{"compound": "V5Au", "space_group": "Cmmm", "method": "r²SCAN", "bare plasma frequency ωpl [eV]": 3.13, "RMS Fermi velocity [×10⁵ m/s]": 2.64, "ρ0 × λ [×10⁻¹⁶ Ω m²]": 14.1, "plasma frequency along the direction where it is lowest [eV]": 2.80, "largest intraband plasma frequency [eV]": 3.52, "resistivity–mean free path product along the best axis [×10⁻¹⁶ Ω m²]": 10.8}
{"compound": "CoRuIr2O8", "space_group": "Cmmm", "method": "r2SCAN+U", "bare plasma frequency ωpl [eV]": 0.70, "RMS Fermi velocity [×10⁵ m/s]": 1.42, "ρ0 × λ [×10⁻¹⁶ Ω m²]": 160, "plasma frequency along the direction where it is lowest [eV]": 0.45, "largest intraband plasma frequency [eV]": 0.96, "resistivity–mean free path product along the best axis [×10⁻¹⁶ Ω m²]": 98.9}
{"compound": "Sr3Cu4Sn4", "space_group": "Immm", "method": "r²SCAN", "bare plasma frequency ωpl [eV]": 3.88, "RMS Fermi velocity [×10⁵ m/s]": 6.07, "ρ0 × λ [×10⁻¹⁶ Ω m²]": 20.3, "plasma frequency along the direction where it is lowest [eV]": 3.05, "largest intraband plasma frequency [eV]": 4.39, "resistivity–mean free path product along the best axis [×10⁻¹⁶ Ω m²]": 16.2}
{"compound": "CrFe3", "space_group": "Fm-3m", "method": "r²SCAN", "bare plasma frequency ωpl [eV]": 4.06, "RMS Fermi velocity [×10⁵ m/s]": 3.15, "ρ0 × λ [×10⁻¹⁶ Ω m²]": 10.4, "spin polarisation of the current [%]": 61}
{"compound": "Ba3RuO7", "space_group": "P4/mbm", "method": "r²SCAN", "bare plasma frequency ωpl [eV]": 0.36, "RMS Fermi velocity [×10⁵ m/s]": 0.90, "ρ0 × λ [×10⁻¹⁶ Ω m²]": 378, "plasma frequency along the direction where it is lowest [eV]": 0.35, "largest intraband plasma frequency [eV]": 0.37, "resistivity–mean free path product along the best axis [×10⁻¹⁶ Ω m²]": 372}
{"compound": "Y3ZrAl8", "space_group": "R3m", "method": "r²SCAN", "bare plasma frequency ωpl [eV]": 2.73, "RMS Fermi velocity [×10⁵ m/s]": 3.88, "ρ0 × λ [×10⁻¹⁶ Ω m²]": 26.8, "plasma frequency along the direction where it is lowest [eV]": 2.22, "largest intraband plasma frequency [eV]": 2.96, "resistivity–mean free path product along the best axis [×10⁻¹⁶ Ω m²]": 23.2}
{"compound": "NdMn2Si2", "space_group": "I4/mmm", "method": "r²SCAN", "bare plasma frequency ωpl [eV]": 2.46, "RMS Fermi velocity [×10⁵ m/s]": 2.57, "ρ0 × λ [×10⁻¹⁶ Ω m²]": 21.4, "plasma frequency along the direction where it is lowest [eV]": 2.22, "largest intraband plasma frequency [eV]": 2.88, "resistivity–mean free path product along the best axis [×10⁻¹⁶ Ω m²]": 16.1}
{"compound": "Pd2PtSb", "space_group": "F-43m", "method": "r²SCAN", "bare plasma frequency ωpl [eV]": 7.12, "RMS Fermi velocity [×10⁵ m/s]": 7.98, "ρ0 × λ [×10⁻¹⁶ Ω m²]": 7.96}
{"compound": "CrPaAsO6", "space_group": "P-31c", "method": "r2SCAN+U", "bare plasma frequency ωpl [eV]": 1.23, "RMS Fermi velocity [×10⁵ m/s]": 2.96, "ρ0 × λ [×10⁻¹⁶ Ω m²]": 96.2, "plasma frequency along the direction where it is lowest [eV]": 1.20, "largest intraband plasma frequency [eV]": 1.29, "resistivity–mean free path product along the best axis [×10⁻¹⁶ Ω m²]": 90.4}
{"compound": "Ba5CmO6", "space_group": "C2/m", "method": "r²SCAN", "bare plasma frequency ωpl [eV]": 2.46, "RMS Fermi velocity [×10⁵ m/s]": 5.05, "ρ0 × λ [×10⁻¹⁶ Ω m²]": 42.8, "plasma frequency along the direction where it is lowest [eV]": 2.12, "largest intraband plasma frequency [eV]": 2.89, "resistivity–mean free path product along the best axis [×10⁻¹⁶ Ω m²]": 32.3}
{"compound": "CaGa", "space_group": "I4/mmm", "method": "r²SCAN", "bare plasma frequency ωpl [eV]": 3.65, "RMS Fermi velocity [×10⁵ m/s]": 4.91, "ρ0 × λ [×10⁻¹⁶ Ω m²]": 19.1, "plasma frequency along the direction where it is lowest [eV]": 3.17, "largest intraband plasma frequency [eV]": 4.45, "resistivity–mean free path product along the best axis [×10⁻¹⁶ Ω m²]": 12.8}
{"compound": "Sc8OSe4S3", "space_group": "R-3m", "method": "r²SCAN", "bare plasma frequency ωpl [eV]": 2.33, "RMS Fermi velocity [×10⁵ m/s]": 3.26, "ρ0 × λ [×10⁻¹⁶ Ω m²]": 31.7, "plasma frequency along the direction where it is lowest [eV]": 1.39, "largest intraband plasma frequency [eV]": 2.67, "resistivity–mean free path product along the best axis [×10⁻¹⁶ Ω m²]": 24.5}
{"compound": "Ni9Zn2Ga", "space_group": "P4/mmm", "method": "r²SCAN", "bare plasma frequency ωpl [eV]": 4.56, "RMS Fermi velocity [×10⁵ m/s]": 3.63, "ρ0 × λ [×10⁻¹⁶ Ω m²]": 10.6, "plasma frequency along the direction where it is lowest [eV]": 4.26, "largest intraband plasma frequency [eV]": 4.70, "resistivity–mean free path product along the best axis [×10⁻¹⁶ Ω m²]": 9.82}
{"compound": "Ba2Pt2Cu", "space_group": "Immm", "method": "r²SCAN", "bare plasma frequency ωpl [eV]": 3.60, "RMS Fermi velocity [×10⁵ m/s]": 6.21, "ρ0 × λ [×10⁻¹⁶ Ω m²]": 25.4, "plasma frequency along the direction where it is lowest [eV]": 2.18, "largest intraband plasma frequency [eV]": 4.55, "resistivity–mean free path product along the best axis [×10⁻¹⁶ Ω m²]": 19.5}
{"compound": "Rh2CuIn", "space_group": "Fm-3m", "method": "r²SCAN", "bare plasma frequency ωpl [eV]": 6.00, "RMS Fermi velocity [×10⁵ m/s]": 5.29, "ρ0 × λ [×10⁻¹⁶ Ω m²]": 7.93}
{"compound": "Y2Pt3AgGa4", "space_group": "P-4m2", "method": "r²SCAN", "bare plasma frequency ωpl [eV]": 4.70, "RMS Fermi velocity [×10⁵ m/s]": 5.70, "ρ0 × λ [×10⁻¹⁶ Ω m²]": 13.4, "plasma frequency along the direction where it is lowest [eV]": 2.71, "largest intraband plasma frequency [eV]": 5.43, "resistivity–mean free path product along the best axis [×10⁻¹⁶ Ω m²]": 10.1}
{"compound": "Sb2Se", "space_group": "P21/m", "method": "r2SCAN+rVV10", "bare plasma frequency ωpl [eV]": 0.72, "RMS Fermi velocity [×10⁵ m/s]": 3.72, "ρ0 × λ [×10⁻¹⁶ Ω m²]": 388, "plasma frequency along the direction where it is lowest [eV]": 0.66, "largest intraband plasma frequency [eV]": 0.80, "resistivity–mean free path product along the best axis [×10⁻¹⁶ Ω m²]": 310}
{"compound": "WMoTeSeS2", "space_group": "P3m1", "method": "r2SCAN+rVV10", "bare plasma frequency ωpl [eV]": 0.48, "RMS Fermi velocity [×10⁵ m/s]": 1.84, "ρ0 × λ [×10⁻¹⁶ Ω m²]": 427, "plasma frequency along the direction where it is lowest [eV]": 0.00, "largest intraband plasma frequency [eV]": 0.59, "resistivity–mean free path product along the best axis [×10⁻¹⁶ Ω m²]": 285}
{"compound": "Hf4AlP", "space_group": "I422", "method": "r²SCAN", "bare plasma frequency ωpl [eV]": 2.87, "RMS Fermi velocity [×10⁵ m/s]": 4.23, "ρ0 × λ [×10⁻¹⁶ Ω m²]": 26.5, "plasma frequency along the direction where it is lowest [eV]": 2.54, "largest intraband plasma frequency [eV]": 3.42, "resistivity–mean free path product along the best axis [×10⁻¹⁶ Ω m²]": 18.3}
{"compound": "BaCu2InS4", "space_group": "I-42m", "method": "r²SCAN", "bare plasma frequency ωpl [eV]": 1.72, "RMS Fermi velocity [×10⁵ m/s]": 2.76, "ρ0 × λ [×10⁻¹⁶ Ω m²]": 49.9, "plasma frequency along the direction where it is lowest [eV]": 1.05, "largest intraband plasma frequency [eV]": 1.98, "resistivity–mean free path product along the best axis [×10⁻¹⁶ Ω m²]": 39.7}
{"compound": "Cu2Au7", "space_group": "P-62m", "method": "r²SCAN", "bare plasma frequency ωpl [eV]": 7.13, "RMS Fermi velocity [×10⁵ m/s]": 10.7, "ρ0 × λ [×10⁻¹⁶ Ω m²]": 10.9, "plasma frequency along the direction where it is lowest [eV]": 6.70, "largest intraband plasma frequency [eV]": 7.91, "resistivity–mean free path product along the best axis [×10⁻¹⁶ Ω m²]": 8.47}
{"compound": "BaPb3", "space_group": "R-3m", "method": "r²SCAN", "bare plasma frequency ωpl [eV]": 3.95, "RMS Fermi velocity [×10⁵ m/s]": 6.42, "ρ0 × λ [×10⁻¹⁶ Ω m²]": 22.4, "plasma frequency along the direction where it is lowest [eV]": 2.88, "largest intraband plasma frequency [eV]": 5.49, "resistivity–mean free path product along the best axis [×10⁻¹⁶ Ω m²]": 13.1}
{"compound": "Fe2Pd8Pt", "space_group": "Immm", "method": "r²SCAN", "bare plasma frequency ωpl [eV]": 3.54, "RMS Fermi velocity [×10⁵ m/s]": 3.65, "ρ0 × λ [×10⁻¹⁶ Ω m²]": 18.4, "plasma frequency along the direction where it is lowest [eV]": 3.20, "largest intraband plasma frequency [eV]": 3.94, "resistivity–mean free path product along the best axis [×10⁻¹⁶ Ω m²]": 14.4}
{"compound": "YCu2Zn2", "space_group": "I4/mmm", "method": "r²SCAN", "bare plasma frequency ωpl [eV]": 6.71, "RMS Fermi velocity [×10⁵ m/s]": 7.76, "ρ0 × λ [×10⁻¹⁶ Ω m²]": 8.76, "plasma frequency along the direction where it is lowest [eV]": 6.04, "largest intraband plasma frequency [eV]": 7.02, "resistivity–mean free path product along the best axis [×10⁻¹⁶ Ω m²]": 7.84}
{"compound": "La2Ni2Zn3Al", "space_group": "Cm", "method": "r²SCAN", "bare plasma frequency ωpl [eV]": 3.18, "RMS Fermi velocity [×10⁵ m/s]": 4.38, "ρ0 × λ [×10⁻¹⁶ Ω m²]": 22.7, "plasma frequency along the direction where it is lowest [eV]": 2.50, "largest intraband plasma frequency [eV]": 3.70, "resistivity–mean free path product along the best axis [×10⁻¹⁶ Ω m²]": 17.6}
{"compound": "MgNb3Ru4", "space_group": "I4/mmm", "method": "r²SCAN", "bare plasma frequency ωpl [eV]": 3.41, "RMS Fermi velocity [×10⁵ m/s]": 4.09, "ρ0 × λ [×10⁻¹⁶ Ω m²]": 18.8, "plasma frequency along the direction where it is lowest [eV]": 2.46, "largest intraband plasma frequency [eV]": 3.80, "resistivity–mean free path product along the best axis [×10⁻¹⁶ Ω m²]": 15.4}
{"compound": "BaMg3Zn2", "space_group": "C2/m", "method": "r²SCAN", "bare plasma frequency ωpl [eV]": 3.95, "RMS Fermi velocity [×10⁵ m/s]": 5.05, "ρ0 × λ [×10⁻¹⁶ Ω m²]": 17.8, "plasma frequency along the direction where it is lowest [eV]": 2.58, "largest intraband plasma frequency [eV]": 4.84, "resistivity–mean free path product along the best axis [×10⁻¹⁶ Ω m²]": 12.0}
{"compound": "Ba2Pt2Ge", "space_group": "C2/c", "method": "r²SCAN", "bare plasma frequency ωpl [eV]": 2.08, "RMS Fermi velocity [×10⁵ m/s]": 3.07, "ρ0 × λ [×10⁻¹⁶ Ω m²]": 38.7, "plasma frequency along the direction where it is lowest [eV]": 1.47, "largest intraband plasma frequency [eV]": 2.75, "resistivity–mean free path product along the best axis [×10⁻¹⁶ Ω m²]": 24.6}
{"compound": "ScZrNiRu", "space_group": "Pmmm", "method": "r²SCAN", "bare plasma frequency ωpl [eV]": 5.23, "RMS Fermi velocity [×10⁵ m/s]": 5.19, "ρ0 × λ [×10⁻¹⁶ Ω m²]": 9.85, "plasma frequency along the direction where it is lowest [eV]": 5.09, "largest intraband plasma frequency [eV]": 5.32, "resistivity–mean free path product along the best axis [×10⁻¹⁶ Ω m²]": 8.88}
{"compound": "Sc2CoPt", "space_group": "P4/mmm", "method": "r²SCAN", "bare plasma frequency ωpl [eV]": 5.19, "RMS Fermi velocity [×10⁵ m/s]": 7.02, "ρ0 × λ [×10⁻¹⁶ Ω m²]": 13.1, "plasma frequency along the direction where it is lowest [eV]": 4.67, "largest intraband plasma frequency [eV]": 6.09, "resistivity–mean free path product along the best axis [×10⁻¹⁶ Ω m²]": 10.1}
{"compound": "Cu3Ni4NbO12", "space_group": "Im-3", "method": "r2SCAN+U", "bare plasma frequency ωpl [eV]": 2.30, "RMS Fermi velocity [×10⁵ m/s]": 2.97, "ρ0 × λ [×10⁻¹⁶ Ω m²]": 29.9, "spin polarisation of the current [%]": 100}
{"compound": "La3YS4", "space_group": "Cmmm", "method": "r²SCAN", "bare plasma frequency ωpl [eV]": 5.19, "RMS Fermi velocity [×10⁵ m/s]": 6.60, "ρ0 × λ [×10⁻¹⁶ Ω m²]": 13.0, "plasma frequency along the direction where it is lowest [eV]": 5.17, "largest intraband plasma frequency [eV]": 5.24, "resistivity–mean free path product along the best axis [×10⁻¹⁶ Ω m²]": 12.8}